compound	space group	method	N(EF) [per eV per atom]
Li-Pd-Pt-Ga compound LiPdPtGa	I-4m2, No. 119	DFT (r2SCAN)	0.19